formula; method; result
cubic YZn(111)/rhombohedral SmSI(0001); r2SCAN+rVV10; "minimum distance across the interface d_min 3.12 Å; interface dipole Δ -0.98 eV"
monoclinic NbAs2(001)/trigonal MgBe2N2(10-11); r2SCAN+rVV10; "minimum distance across the interface d_min 2.44 Å; interface dipole Δ 1.26 eV"
tetragonal Hf3Te2(001)/trigonal HfS2(0001); r2SCAN+rVV10; "minimum distance across the interface d_min 3.45 Å; interface dipole Δ -1.09 eV"
Fm-3m Fe3Si(110) on Fd-3m Co3O4(110); r2SCAN+rVV10; "minimum distance across the interface d_min 1.92 Å; interface dipole Δ -0.41 eV"
hexagonal Mg(10-11)/orthorhombic Ca2Si(001); r2SCAN+rVV10; "minimum distance across the interface d_min 2.81 Å; interface dipole Δ 1.49 eV"
tetragonal TiAl3(101)/wurtz-stannite Cu2CdSiS4(010); r2SCAN+rVV10; "minimum distance across the interface d_min 2.34 Å; interface dipole Δ -0.269 eV"
orthorhombic ScGe2(010)/rhombohedral KNdS2(10-14); r2SCAN+rVV10; "minimum distance across the interface d_min 2.34 Å; interface dipole Δ 1.74 eV"
cubic Cu3NbSe4(110)/tetragonal AlInP2(112) [zincblende (110)]; r2SCAN+rVV10; minimum distance across the interface d_min 2.20 Å
P63/mmc NiSb(0001) on Pnma YF3(101); r2SCAN+rVV10; "minimum distance across the interface d_min 1.95 Å; interface dipole Δ 0.85 eV"
hexagonal CaAgAs(10-10)/SiO2(100) [P43212]; r2SCAN+rVV10; minimum distance across the interface d_min 2.16 Å
tetragonal BaTiO3(210)/SnSe(100) [Pnma]; r2SCAN+rVV10; minimum distance across the interface d_min 2.13 Å
tetragonal MnAl(001)/cubic ZnSe(100); r2SCAN+rVV10; "minimum distance across the interface d_min 2.47 Å; interface dipole Δ -2.36 eV"
orthorhombic ScSi(010)/tetragonal AlInAs2(100) [zincblende (110)]; r2SCAN+rVV10; "minimum distance across the interface d_min 2.59 Å; interface dipole Δ -1.79 eV"
tetragonal Nb4O5(100)/cubic C(111); r2SCAN+rVV10; minimum distance across the interface d_min 2.13 Å
Fm-3m PbSe(100) on Fd-3m Si(100); r2SCAN+rVV10; "minimum distance across the interface d_min 2.29 Å; interface dipole Δ -0.584 eV"
cubic YPd3(110)/tetragonal AlInAs2(100) [zincblende (110)]; r2SCAN+rVV10; "minimum distance across the interface d_min 2.44 Å; interface dipole Δ -0.36 eV"
Cmcm Y3Ge4(001) on Cmc21 Ge2ON2(100); r2SCAN+rVV10; "minimum distance across the interface d_min 2.07 Å; interface dipole Δ -4.18 eV"
fcc Ag(110)/hexagonal InGaO3(11-20), fit 2; r2SCAN+rVV10; "minimum distance across the interface d_min 2.30 Å; interface dipole Δ -0.155 eV"
rhombohedral Bi3Se4(0001)/cubic Xe(111); r2SCAN+rVV10; "minimum distance across the interface d_min 4.25 Å; interface dipole Δ 0.14 eV"
bcc V(100)/D03 Fe3Al(100), fit 2; r2SCAN+rVV10; minimum distance across the interface d_min 2.45 Å
cubic HfO2(110)/cubic C(110); r2SCAN+rVV10; minimum distance across the interface d_min 1.48 Å
TiO2(110) [P42/mnm]/rhombohedral CuInO2(01-12); r2SCAN+rVV10; minimum distance across the interface d_min 2.02 Å
bcc Ta(100)/enargite-type Cu3PSe4(110); r2SCAN+rVV10; "minimum distance across the interface d_min 2.54 Å; interface dipole Δ -0.67 eV"
P6/mmm YSi2(11-20) on I4/m Ga2Te5(100); r2SCAN+rVV10; "minimum distance across the interface d_min 2.62 Å; interface dipole Δ -1.79 eV"
L10 NbIr(100)/rhombohedral Bi2Te3(0001); r2SCAN+rVV10; "minimum distance across the interface d_min 2.77 Å; interface dipole Δ -0.799 eV"
trigonal Co2AlSi2(01-11)/tetragonal Bi2OS2(001); r2SCAN+rVV10; minimum distance across the interface d_min 2.29 Å
CsCl-type NdZn(110)/hexagonal ZnO(11-20); r2SCAN+rVV10; "minimum distance across the interface d_min 2.24 Å; interface dipole Δ -1.16 eV"
trigonal Co2AlSi2(01-11)/half-Heusler LiAlSi(100); r2SCAN+rVV10; "minimum distance across the interface d_min 2.25 Å; interface dipole Δ -0.01 eV"
tetragonal BAsO4(100)/SiC(100) [F-43m]; r2SCAN+rVV10; minimum distance across the interface d_min 1.20 Å
tetragonal YSi2(001)/tetragonal InGaSb2(001) [zincblende (100)]; r2SCAN+rVV10; "minimum distance across the interface d_min 2.45 Å; interface dipole Δ 0.222 eV"
tetragonal MnPd(110)/orthorhombic MoO3(100); r2SCAN+rVV10; "minimum distance across the interface d_min 1.94 Å; interface dipole Δ -2.42 eV"
I-42m Cu2CdGeTe4(110) on Pn-3m Cu2O(110); r2SCAN+rVV10; minimum distance across the interface d_min 1.94 Å